DFT results

Ir3Zn7 intermetallic (C2/m, monoclinic) by PBEsol -> unit cell volume (20 atoms) 269.4 Å³
Rb2GeP2 (Ibam, orthorhombic) by r²SCAN+rVV10 -> unit cell volume (20 atoms) 608.2 Å³
Sr2MgAg7 (P-4m2) by r2SCAN -> unit cell volume (Z = 1) 233.7 Å³, volume per atom 23.37 Å³
L12 YPt3 (Pm-3m, cubic) by rSCAN -> volume of the conventional unit cell (Z = 1) 68.82 Å³, volume per atom 17.21 Å³
BiPS2I2 (Pm, monoclinic) by PBEsol+D3 -> conventional cell volume (6 atoms) 175.9 Å³
zinc oxide (Zn3O) (P-6m2, hexagonal) by r2SCAN -> cell volume V (Z = 1) 49.84 Å³, volume per atom 12.46 Å³
LaHf intermetallic (Pm-3m, cubic) by PBEsol -> unit cell volume (2 atoms) 52.58 Å³
Ga2PAs (P3m1) by PBEsol -> cell volume V 85.33 Å³, number of formula units Z 1, volume per atom 21.33 Å³
β-magnesium silicide by vdW-DF-C09 -> conventional cell volume (Z = 4) 258.5 Å³
zirconium telluride (Zr5Te4) (I4/m, tetragonal) by r²SCAN+rVV10 -> unit cell volume (18 atoms) 451.1 Å³, volume per atom 25.06 Å³
B6P2AsSb3 (P3m1, trigonal) by HSE06 -> unit cell volume 180.1 Å³, number of atoms in the cell 12
CuAg3Zn4 (P4/mmm) by PBEsol -> volume of the unit cell (8 atoms) 115.6 Å³, volume per atom 14.45 Å³
aluminum selenide (Al3Se2) (R-3m, rhombohedral) by PBEsol -> volume of the unit cell (hexagonal axes) 291.8 Å³, number of atoms in the cell 15, volume per atom 19.46 Å³
zinc cadmium selenide (ZnCd5Se6) (C2, monoclinic) by optPBE-vdW -> cell volume (24 atoms) 621.7 Å³
BaAg2Se2 (I41/amd) by r²SCAN+rVV10 -> volume of the conventional unit cell 576.4 Å³, number of formula units Z 4
V2OF8 (Cc, monoclinic) by r²SCAN+U+rVV10 -> cell volume V 532.4 Å³, number of formula units Z 4
zirconium molybdenum nitride (ZrMo5N6) (C2/m, monoclinic) by r²SCAN+rVV10 -> unit-cell volume 249.2 Å³, number of formula units Z 2
MgCd2Cu2HgO6 (Cm) by PBEsol -> volume of the conventional unit cell 328.4 Å³, number of formula units Z 2
ZrAs (zirconium monoarsenide) (R3m, rhombohedral) by PBEsol -> volume of the unit cell (hexagonal axes) 238.3 Å³, number of atoms in the cell 12, volume per atom 19.86 Å³
I2Cl (C2, monoclinic) by PET-OMat-S+D3(BJ) (machine-learned potential) -> volume of the conventional unit cell (12 atoms) 446.1 Å³
scandium hafnium tantalum germanide (ScHf4TaGe4) (P4/m, tetragonal) by r2SCAN -> volume of the conventional unit cell 184.3 Å³, number of atoms in the cell 10
potassium tungsten cobalt arsenide (K3W2Co4As6) (I-4m2, tetragonal) by r2SCAN -> unit cell volume (Z = 2) 615.3 Å³, volume per atom 20.51 Å³
MgCdZn2Te4 (R3m) by PBEsol -> volume of the conventional unit cell (hexagonal axes, 24 atoms) 738.4 Å³
Mn6RuIr (P4/m) by r2SCAN -> unit-cell volume (Z = 1) 110.6 Å³